First-principles data

At the r²SCAN+U+rVV10 level, Fe2ScCl8 (space group Cm) shows a volume of 26 Å³/atom. According to DFT (r2SCAN), Na2Zn(SO4)2·4H2O (space group P21/c) has a mean phonon frequency (Na) of 178 cm-1, a mean phonon frequency (Zn) of 161 cm-1, a mean phonon frequency (H) of 1704 cm-1, a mean phonon frequency (S) of 676 cm-1 and a mean phonon frequency (O) of 472 cm-1. At the hybrid DFT (HSE06) level, NaLaW2O8 (space group I-4) shows a calculated least direct gap of 5.77 eV, a calculated band gap with spin-orbit coupling of 5.66 eV and a calculated least direct gap with spin-orbit coupling of 5.75 eV. Experimentally, NaLaW2O8 (I41/a) has an optical gap of 4.07 eV (powder, UV absorption spectroscopy). According to hybrid DFT (HSE06), a disordered solid solution of Te0.973O0.027 (space group P3121) has a calculated band gap of 0.6 eV. At the PET-OMAD-S (machine-learned potential) level, Ag2HgGeS4 (space group I-42m) (-2% (001) biaxial strain) shows a lowest optical phonon at the zone centre (negative if imaginary) of 29.00 cm⁻¹. At the DFT (r2SCAN) level, Ca2Pd5Au4 (space group Fmmm) shows a resistivity times mean free path along worst axis of 25.5 ×10⁻¹⁶ Ω m². At the DFT (r2SCAN) level, Ti6Al2N (space group I4/mmm) shows an elastic constant (C11) of 244 GPa, an elastic constant (C12) of 61.3 GPa, an elastic constant (C13) of 132 GPa, an elastic constant (C33) of 155 GPa, an elastic constant (C44) of 98.9 GPa and an elastic constant (C66) of 27.4 GPa. At the r²SCAN+U level, double perovskite Ba2NiWO6 shows a field gradient's asymmetry (W) of 0.00, a field gradient Vzz (O) of 3.79 ×10²¹ V/m², a field gradient's asymmetry (O) of 0.00, a quadrupole coupling size (O) of 2.35 MHz and a highest NQR line (O) of 0.704 MHz. At the DFT (r2SCAN) level, ScPd8Sb2 (space group C2/m) shows a mean Bader basin volume (Sc) of 10.1 Å³, a mean Bader basin volume (Pd) of 17.2 Å³ and a mean Bader basin volume (Sb) of 17.8 Å³. At the MACE-MPA-0 (machine-learned potential) level, rock-salt InP (space group Fm-3m) (pressure: 1 GPa) shows a bulk modulus of 87 GPa. In the lab, InP (6-coordinate, Fm-3m) shows a bulk modulus of 130 GPa (high-pressure phase). According to DFT (r2SCAN), HfZrAuIn (space group P4mm) has a quadrupole coupling size (Zr) of 13.5 MHz, a highest NQR line (Zr) of 4.05 MHz, a field gradient Vzz (In) of -14.0 ×10²¹ V/m², a field gradient's asymmetry (In) of 0.00, a quadrupole coupling size (In) of 262 MHz and a highest NQR line (In) of 43.7 MHz. According to hybrid DFT (HSE06), a native vanadium interstitial in Sr2VN3 (space group C2/c) has a transition level above valence band (+5/+4) of 0.91 eV, a transition level below conduction band (+5/+4) of 1.63 eV, a transition level above valence band (+4/+3) of 1.36 eV, a transition level below conduction band (+4/+3) of 1.17 eV, a transition level above valence band (+3/+2) of 1.62 eV and a transition level below conduction band (+3/+2) of 0.92 eV. At the DFT (r2SCAN) level, Ti5In3 (space group Cmmm) shows a log moment slope with log volume of 0.75 and a hydrostatic bulk modulus of 101 GPa. At the DFT (r2SCAN) level, Sc6ZnIn (space group P4/mmm) shows a quadrupole coupling size (In) of 14.0 MHz and a highest NQR line (In) of 2.34 MHz. At the r²SCAN+rVV10 level, NaZr2AsTe2 (space group R-3m) shows a states at Fermi level with spin-orbit coupling of 0.31 per eV per atom. At the DFT (r2SCAN) level, CaCu2BS4 (space group I-42m) shows a mean interband ε2 from 800 to 2500 nm of 7.7.